Simulation summary

With r2SCAN+rVV10, we obtain for Tc(HF2)F4 in P-1 a magnetic moment of 2.0 μB/formula unit.

Calculations on NbTaV2O8 in Pmmm with PBEsol (remark: another spin order may be lower) yield a magnetic moment of 3.40 μB/formula unit.

With r2SCAN, we obtain for Zr30GaSn18Si5 in R-3m a magnetic moment of 0.00 μB/formula unit.

With rSCAN, we obtain for WMnFe4 in P63mc (remark: another spin order may be lower) a magnetic moment of 11.17 μB/formula unit.